DFT results

crystal	space group	method	result
MnCrO4	Pc	r2SCAN+U	unit cell volume (12 atoms) 122.6 Å³
LiBe3BO5	P2_1	DFT-r2SCAN	unit cell volume 278.0 Å³; number of formula units Z 4
Cs3BiTe3	R3c	DFT-PBE	unit cell volume (hexagonal axes, 42 atoms) 2210 Å³
CaMnCu3Ge3	P4/nmm	r2SCAN+rVV10	unit cell volume (Z = 2) 258.1 Å³
MgGaSbTe	R3m	r2SCAN+rVV10	unit cell volume (hexagonal axes, 12 atoms) 371.6 Å³
NaW2O6	I4mm	r2SCAN+U	unit cell volume 483.5 Å³; number of formula units Z 4; volume per atom 13.43 Å³
Sc2TcO5	C2/c	DFT-r2SCAN	unit cell volume (Z = 4) 377.3 Å³
Cu2CdSiS4	Pmn21	PBE0	unit cell volume 311.2 Å³; number of atoms in the cell 16